We ran r²SCAN on the calcium titanium rhodium silicide Ca2TiRh5Si2 (P4/mbm) and found that its average QTAIM atomic volume of Ca is 11.9 Å3, its average QTAIM atomic volume of Ti is 10.6 Å3, its average QTAIM atomic volume of Rh is 20.8 Å3 and its average QTAIM atomic volume of Si is 10.8 Å3. When the molybdenum phosphide Mo2P3 (P-6m2) is calculated with r²SCAN, the average QTAIM atomic volume of Mo is 13.7 Å3 and the average QTAIM atomic volume of P is 16.9 Å3. When Pt6Ca2GeAs (Pmmn) is calculated with r²SCAN, the average QTAIM atomic volume of Ca is 13.7 Å3, the average QTAIM atomic volume of Pt is 23.1 Å3, the average QTAIM atomic volume of Ge is 14.5 Å3 and the average QTAIM atomic volume of As is 16.3 Å3. When ZrCl4 (P2/c) is calculated with r2SCAN+rVV10, the average QTAIM atomic volume of Zr is 11.9 Å3 and the average QTAIM atomic volume of Cl is 30.9 Å3. We ran r2SCAN+rVV10 on C13H8Br2INO (P-1) and found that its average QTAIM atomic volume of C is 9.8 Å3, its average QTAIM atomic volume of H is 6.0 Å3, its average QTAIM atomic volume of O is 16.8 Å3, its average QTAIM atomic volume of N is 14.1 Å3, its average QTAIM atomic volume of I is 45.3 Å3 and its average QTAIM atomic volume of Br is 35.4 Å3. When RbSc(SeO4)2 (P-3) is calculated with r²SCAN, the average QTAIM atomic volume of Rb is 27.4 Å3, the average QTAIM atomic volume of Sc is 8.4 Å3, the average QTAIM atomic volume of Se is 8.4 Å3 and the average QTAIM atomic volume of O is 17.4 Å3. When Pt6AgIn8 (R-3) is calculated with r²SCAN, the average QTAIM atomic volume of Pt is 23.0 Å3, the average QTAIM atomic volume of Ag is 17.8 Å3 and the average QTAIM atomic volume of In is 18.0 Å3. When TiNiAl (Amm2) is calculated with r²SCAN, the average QTAIM atomic volume of Ti is 11.6 Å3, the average QTAIM atomic volume of Ni is 19.0 Å3 and the average QTAIM atomic volume of Al is 11.0 Å3.